{"compound": "TaIrTe4 (tantalum iridium telluride)", "space_group": "Pmn21", "method": "PBE+D3(BJ)", "cell volume V (24 atoms) [Å³]": 606.2}
{"compound": "MnLa2Sb4", "space_group": "P-4m2", "method": "PET-OMat-S (machine-learned potential)", "unit-cell volume [Å³]": 204.3, "number of atoms in the cell": 7}
{"compound": "RhIn", "space_group": "P63/mmc", "method": "rSCAN", "volume of the unit cell (4 atoms) [Å³]": 76.32}
{"compound": "CuNi2Ba2N2", "space_group": "C2/c", "method": "DFT (PBEsol)", "unit cell volume [Å³]": 532.0, "number of atoms in the cell": 28}
{"compound": "LiFeP2O7", "space_group": "P21", "method": "r2SCAN+U", "volume of the conventional unit cell (Z = 2) [Å³]": 258.3}
{"compound": "PtAu2Sn2Sb2", "space_group": "C2/m", "method": "DFT (r2SCAN)", "conventional cell volume [Å³]": 326.5, "number of formula units Z": 2}
{"compound": "LaBrClI", "space_group": "Pm", "method": "DFT (PBEsol)", "cell volume (Z = 2) [Å³]": 245.8, "volume per atom [Å³]": 30.72}
{"compound": "Sc2S3 (scandium(III) sulfide)", "space_group": "Pnma", "method": "HISS", "cell volume (20 atoms) [Å³]": 369.3, "volume per atom [Å³]": 18.46}